First-principles data

According to r2SCAN meta-GGA, orthorhombic Cd2Mg3O5 (No. 71) has a unit-cell volume of 218.1 Å³, a number of formula units Z of 2 and a volume per atom of 10.90 Å³. According to r2SCAN+rVV10, orthorhombic In3PAs2 (No. 44) has a unit-cell volume of 326.5 Å³ and a number of formula units Z of 2. According to r2SCAN meta-GGA, tetragonal WCuKS4 (No. 82) has a volume of the unit cell (Z = 2) of 354.1 Å³ and a volume per atom of 25.29 Å³. According to DFT (PBE), rhombohedral ZnHg2Cd2Te5 (No. 160) has a unit cell volume (hexagonal axes, 30 atoms) of 1058 Å³. According to DFT-LDA, In4P3Sb (Pmm2) has a unit cell volume of 213.7 Å³ and a number of formula units Z of 1. According to DFT (PBEsol), β-brass (ZnCu) has a volume of the conventional unit cell of 24.72 Å³ and a number of atoms in the cell of 2. According to DFT (PBEsol), TiTa2GeC4 (R3m) has a volume of the unit cell (hexagonal axes) of 255.7 Å³, a number of atoms in the cell of 24 and a volume per atom of 10.65 Å³. According to MACE-MPA-0 (machine-learned potential), orthorhombic Ga4Al3N4As3 (No. 44) (remark: doubtful: it relaxed to a cell whose proportions differ from the given one's by over 8%) has a unit-cell volume of 439.8 Å³ and a number of formula units Z of 2. According to HSE06+D3, rhombohedral Sb2Te3 has a cell volume (hexagonal axes, Z = 3) of 481.6 Å³ and a volume per atom of 32.11 Å³. At the r2SCAN meta-GGA level, Ta2WV (P4/mmm) shows a unit cell volume of 65.21 Å³, a number of formula units Z of 1 and a volume per atom of 16.30 Å³. According to r2SCAN+rVV10, orthorhombic LiNaSiS3 (No. 33) has a conventional cell volume of 508.6 Å³ and a number of atoms in the cell of 24. At the r2SCAN0 level, CdCl2-type NiI2 (No. 166) shows a cell volume V (hexagonal axes, Z = 3) of 286.7 Å³.